First-principles data

Formula, Symmetry, Method, Conventional cell volume [Å³], Number of atoms in the cell
SrNi2Al9, I4_1/amd, r2SCAN, 784.3, 48